Computed values

crystal & space group & system & method & result & observed \\
\hline
cubic Rh₃ZnB & #221 & - & r2SCAN & formation energy -0.22 eV per atom & - \\
rhombohedral KCrO₂ (potassium chromite) & #160 & - & r2SCAN & largest atomic moment 2.44 μB; magnetisation 0.00 T; lead of parallel spins over the best other order -15 meV per magnetic atom & - \\
cubic Li₂NiSn & #216 & - & r2SCAN, for the best-conducting or the mean polarisation & energy of the lowest plasmon for the best-conducting or the mean polarisation 13.51 eV & - \\
zinc-blende aluminum arsenide & - & carriers: holes & a model fitted to full electron-phonon transport (PBEsol, on bands fitted to HSE06's, with spin-orbit coupling) & best power factor with holes, as a mean over directions, by a model fitted to full matrix elements 17 μW/(cm K²) & - \\
trigonal TlLu(SO₄)₂ & #147 & - & r2SCAN+rVV10 & lowest optical vibration at Γ 38 cm⁻¹; highest vibration at Γ, with the longitudinal shift 1275 cm⁻¹ & - \\
cubic BiScKr₂F₆ & #225 & - & an optimally tuned hybrid (PBE-based) & tuned share of exact exchange at short range 60.0 %; spread of the Wannier function that it's tuned on 1.27 Å² & - \\
hexagonal NaAuTe & #194 & - & r2SCAN+rVV10 & width of the hyperbolic range of photon energy 0.00 eV; chroma C* 5; lightness L* 60; redness a* 1; yellowness b* -5; share of sunlight that a flat surface absorbs 70 % & - \\
hexagonal Rb₃Bi & #194 & - & r2SCAN+rVV10, averaged at 300 K & mean hole mass 2.53 mₑ & - \\
trigonal BaMg₂Sb₂ & #164 & biaxially strained by -1.6% in the (0001) plane & PBEsol & lattice constant a 4.686 Å; lattice constant c 8.145 Å; density 4.605 g/cm³; mean distance to the nearest neighbour 2.977 Å; shortest distance from Sb to its first shell of neighbours 2.856 Å; longest distance from Sb to its first shell of neighbours 2.907 Å & unstrained BaMg2Sb2 (Al2CaSi2 type, P-3m1): a = 4.77, c = 8.1 Å (X-ray diffraction), density = 4.47 g/cm³ (X-ray density) \\
Fe2CrO3F3 & R-3 & - & r2SCAN+U & largest atomic moment 4.03 μB; lead of parallel spins over the best other order -98.5 meV per magnetic atom & - \\
trigonal Mg₂HgSb₂ & #156 & - & r2SCAN+rVV10 & volume 26.0 Å³ per atom & - \\
monoclinic CdSnSiO₅ & #15 & - & HSE06 & net magnetic moment 0.00 μB per atom & - \\
trigonal SnBi₂ & #164 & - & r2SCAN+rVV10 & formation energy 0.07 eV per atom & - \\
MgPtIn2 & Fm-3m & - & r2SCAN & width of the clear window above the lowest plasmon 1.00 eV; width of the hyperbolic range of photon energy 0.00 eV; chroma C* 2; lightness L* 85; redness a* -1; yellowness b* 2 & - \\
trigonal TiWN & #156 & - & PBEsol & lowest optical phonon at the zone centre (negative if imaginary) 174.8 cm⁻¹ & - \\
6R-lead diiodide & - & - & r2SCAN+rVV10 & binding energy of the lowest exciton with the ions' screening 0.0640 eV; radius of the lowest exciton with the ions' screening 11.5 Å; phonon energy under which nine tenths of the ions' screening lies 15 meV; share by which the ions weaken the lowest exciton's binding 48 %; ratio of the direct exciton's binding energy to the energy of the highest polar phonons 4.20 & - \\
ordered W₀.₅Mo₀.₅Te₂ & - & two-dimensional structure & PBEsol & calculated band gap 1.18 eV & - \\
orthorhombic CeRhSi₂ & #63 & - & r2SCAN & largest atomic moment 0.75 μB; magnetisation 0.00 T; size of the spin polarisation at Fermi level 0.0 %; lead of parallel spins over the best other order -7 meV per magnetic atom & - \\
MnBr2·2H2O & Immm & - & r2SCAN+rVV10 & calculated least direct gap 3.54 eV & - \\
trigonal ordered Sc₀.₅Al₀.₅N & #156 & - & PBEsol & lattice constant a 3.326 Å; lattice constant c 5.102 Å; density 3.396 g/cm³; mean distance to the nearest neighbour 1.939 Å; shortest distance from N to its first shell of neighbours 1.884 Å; longest distance from N to its first shell of neighbours 2.144 Å & - \\
trigonal KIrSeS & #156 & temperature: 300 & PBEsol & lattice thermal conductivity in its best direction at 300 K by the Boltzmann equation in PBEsol 15.56 W/(m K); lattice thermal conductivity in PBEsol at 300 K in the worst direction 2.36 W/(m K); ratio of the lattice thermal conductivity in PBEsol at 300 K in the best direction to that in the worst 6.6; mean lattice thermal conductivity with one isotope of each element at 300 K by the Boltzmann equation in PBEsol 11.32 W/(m K); mean width of the phonons, as a share of their frequency, at 300 K by the Boltzmann equation in PBEsol 0.8 %; free path beyond which half of the heat is carried at 300 K by the Boltzmann equation in PBEsol 48.0 nm & - \\
orthorhombic MgNbB₄ & #71 & - & r2SCAN & resistivity at 300 K 10.1 μΩ cm & - \\
cubic Cs₂KLuCl₆ & #225 & - & r2SCAN+rVV10 & bulk modulus 22 GPa & - \\
tetragonal NaCo₄O₈ & #87 & double counting: following, kelvin: 600 & PBEsol+DMFT at 600 K, paramagnetic & paramagnet's gap by DMFT 0.0 eV; mass enhancement by DMFT 1.9; electronic heat capacity coefficient γ by DMFT, per formula unit 99.7 mJ/(mol K²); paramagnet's largest lasting local moment along one axis by DMFT 0.5 μB; largest instantaneous local moment along one axis by DMFT 1.46 μB & - \\